First-principles data

| crystal | space group | functional | remark | result |
|---|---|---|---|---|
| SiAsSe3 | R-3 | HSE06 + SOC | - | undoped carriers of each sign (900 K) 3.4e+15 per cm³ |
| Ag2SiP2 | I-42d | HSE06 + SOC | - | undoped carriers of each sign (300 K) 2.6e+13 per cm³; undoped carriers of each sign (600 K) 3.1e+16 per cm³; undoped carriers of each sign (900 K) 4.4e+17 per cm³ |
| silver phosphide (AgP15) | P-1 | r2SCAN + SOC | The undoped crystal's own electrons and holes change the coefficient by 10 μV/K or more up to 10¹⁸ per cm³ at 900 K, and the second set's often at heavier doping and lower temperature too. Those values hang on the gap, and on giving electrons and holes the same relaxation time. r2SCAN usually makes a gap too narrow. HSE06 gives these bands a gap of 1.64 eV | undoped carriers of each sign (600 K) 1.9e+15 per cm³; undoped carriers of each sign (900 K) 1.9e+17 per cm³ |
| As2Te5 | C2/m | r2SCAN + SOC | The undoped crystal's own electrons and holes change the coefficient by 10 μV/K or more up to 10²⁰ per cm³ at 300 K, up to 10²⁰ at 600 K and up to 10²¹ at 900 K, and the second set's often at heavier doping and lower temperature too. Those values, of which some even have their sign reversed, hang on the overlap, and on giving electrons and holes the same relaxation time. r2SCAN can close a real gap. HSE06 gives these bands no gap | undoped carriers of each sign (300 K) 3.4e+19 per cm³; undoped carriers of each sign (600 K) 6.7e+19 per cm³; undoped carriers of each sign (900 K) 1.3e+20 per cm³ |
| rubidium copper oxide (RbCuO) | I4/mmm | r2SCAN + SOC | The undoped crystal's own electrons and holes change the coefficient by 10 μV/K or more up to 10¹⁸ per cm³ at 900 K, and the second set's often at heavier doping and lower temperature too. Those values hang on the gap, and on giving electrons and holes the same relaxation time. r2SCAN usually makes a gap too narrow; The holes are so heavy that they may hop rather than move in bands, which the calculation assumes | undoped carriers of each sign (900 K) 3.8e+16 per cm³ |
| SiP (silicon phosphide) | R-3m | HSE06 + SOC | - | undoped carriers of each sign (600 K) 2e+15 per cm³; undoped carriers of each sign (900 K) 1.3e+17 per cm³ |
| barium cadmium antimonide (Ba3Cd2Sb4) | C2/m | HSE06 + SOC | - | undoped carriers of each sign (300 K) 4.8e+19 per cm³; undoped carriers of each sign (600 K) 8.4e+19 per cm³; undoped carriers of each sign (900 K) 1.2e+20 per cm³ |
| strontium calcium germanide (SrCa3Ge2) | Pmc2_1 | HSE06 + SOC | - | undoped carriers of each sign (600 K) 1.4e+16 per cm³; undoped carriers of each sign (900 K) 4.8e+17 per cm³ |
| SbAsTe3 | C2/m | r2SCAN + SOC | The undoped crystal's own electrons and holes change the coefficient by 10 μV/K or more up to 10¹⁸ per cm³ at 300 K, up to 10¹⁹ at 600 K and up to 10²⁰ at 900 K, and the second set's often at heavier doping and lower temperature too. Those values, of which some even have their sign reversed, hang on the gap, and on giving electrons and holes the same relaxation time. r2SCAN usually makes a gap too narrow. HSE06 gives these bands a gap of 0.35 eV | undoped carriers of each sign (300 K) 3.2e+17 per cm³; undoped carriers of each sign (600 K) 7.3e+18 per cm³; undoped carriers of each sign (900 K) 3.2e+19 per cm³ |
| intermetallic MgHfNi2Bi2 | I-42d | r2SCAN + SOC | The undoped crystal's own electrons and holes change the coefficient by 10 μV/K or more up to 10¹⁸ per cm³ at 300 K, up to 10¹⁹ at 600 K and up to 10²⁰ at 900 K, and the second set's often at heavier doping and lower temperature too. Those values hang on the gap, and on giving electrons and holes the same relaxation time. HSE06 gives these bands a gap of 0.26 eV | undoped carriers of each sign (300 K) 3.8e+17 per cm³; undoped carriers of each sign (600 K) 9.2e+18 per cm³; undoped carriers of each sign (900 K) 3.9e+19 per cm³ |
| CoSi3P3 | P2_1 | r2SCAN + SOC | The undoped crystal's own electrons and holes change the coefficient by 10 μV/K or more up to 10¹⁸ per cm³ at 900 K, and the second set's often at heavier doping and lower temperature too. Those values hang on the gap, and on giving electrons and holes the same relaxation time. r2SCAN usually makes a gap too narrow | undoped carriers of each sign (900 K) 7.8e+16 per cm³ |
| Ba2ZnSb2 | Ibam | HSE06 + SOC | - | undoped carriers of each sign (300 K) 2.4e+14 per cm³; undoped carriers of each sign (600 K) 2.2e+17 per cm³; undoped carriers of each sign (900 K) 3e+18 per cm³ |